## MgPb3O4 (P-43m)
DFT (r2SCAN) results
cell volume (8 atoms): 151.2 Å³

## H₂CdGeO₄ (Pm)
DFT-PBEsol results
cell volume (8 atoms): 71.43 Å³